{"formula": "W4Ru6NiPt", "sg": "P1", "xc": "MACE-MPA-0 (machine-learned potential)", "cell volume V (12 atoms) [Å³]": 175.6}
{"formula": "CoSi₂V₂", "sg": "P4/mbm, #127", "xc": "r²SCAN", "cell volume V (Z = 2) [Å³]": 125.4, "volume per atom [Å³]": 12.54}
{"formula": "ordered PbZr₀.₅Ti₀.₅O₃", "sg": "P4mm, #99", "xc": "PW91", "cell volume V (10 atoms) [Å³]": 142.0}
{"formula": "F₆TaZr", "sg": "Fm-3m, #225", "xc": "MACE-MPA-0 (machine-learned potential)", "cell volume V (Z = 4) [Å³]": 608.0}